Sc3Sb2Se (Immm) by DFT-r2SCAN -> spin polarization P of the electric current (P < 0 for minority spin) 0.00 %, lowest intraband plasma frequency over all polarization directions 3.53 eV, largest plasma energy ħω_p along any direction 3.81 eV, ρ × λ 22.2 10⁻¹⁶ Ω m², ρ × λ (best axis) 21.0 10⁻¹⁶ Ω m², ρ$_{0λ}$ along the worst transport axis 23.0 10⁻¹⁶ Ω m²
BaCaNb2O6 (R32) by DFT-r2SCAN -> spin polarization P of the electric current (P < 0 for minority spin) 0.00 %, lowest intraband plasma frequency over all polarization directions 4.50 eV, largest plasma energy ħω_p along any direction 4.63 eV, ρ × λ 15.0 10⁻¹⁶ Ω m², ρ × λ (best axis) 14.4 10⁻¹⁶ Ω m², ρ$_{0λ}$ along the worst transport axis 15.3 10⁻¹⁶ Ω m²
monoclinic BiCdO$_{6}$Sr$_{2}$ (P2$_{1}$/c) by DFT-r2SCAN -> spin polarization P of the electric current (P < 0 for minority spin) -99 %, lowest intraband plasma frequency over all polarization directions 1.25 eV, largest plasma energy ħω_p along any direction 1.37 eV, ρ × λ 46.0 10⁻¹⁶ Ω m², ρ × λ (best axis) 42.3 10⁻¹⁶ Ω m², ρ$_{0λ}$ along the worst transport axis 49.6 10⁻¹⁶ Ω m²
MoCr3 (Cmcm) by DFT-r2SCAN -> spin polarization P of the electric current (P < 0 for minority spin) 2 %, lowest intraband plasma frequency over all polarization directions 3.94 eV, largest plasma energy ħω_p along any direction 4.00 eV, ρ × λ 19.4 10⁻¹⁶ Ω m², ρ × λ (best axis) 19.0 10⁻¹⁶ Ω m², ρ$_{0λ}$ along the worst transport axis 19.8 10⁻¹⁶ Ω m²
Ti5Sb3 (P63/mcm) by DFT-r2SCAN -> spin polarization P of the electric current (P < 0 for minority spin) -35 %, lowest intraband plasma frequency over all polarization directions 1.63 eV, largest plasma energy ħω_p along any direction 2.88 eV, ρ × λ 27.9 10⁻¹⁶ Ω m², ρ × λ (best axis) 17.8 10⁻¹⁶ Ω m², ρ$_{0λ}$ along the worst transport axis 39.0 10⁻¹⁶ Ω m²
ScHfN2 (R-3m) by DFT-r2SCAN -> spin polarization P of the electric current (P < 0 for minority spin) 0.00 %, lowest intraband plasma frequency over all polarization directions 6.51 eV, largest plasma energy ħω_p along any direction 6.86 eV, ρ × λ 10.8 10⁻¹⁶ Ω m², ρ × λ (best axis) 10.2 10⁻¹⁶ Ω m², ρ$_{0λ}$ along the worst transport axis 11.2 10⁻¹⁶ Ω m²
trigonal Mo$_{6}$O$_{17}$Tl (P-3m1) by DFT-r2SCAN -> spin polarization P of the electric current (P < 0 for minority spin) 0.00 %, lowest intraband plasma frequency over all polarization directions 0.03 eV, largest plasma energy ħω_p along any direction 2.91 eV, ρ × λ 50.6 10⁻¹⁶ Ω m², ρ × λ (best axis) 33.8 10⁻¹⁶ Ω m², rms electron velocity at the Fermi level 5.78 10⁵ m/s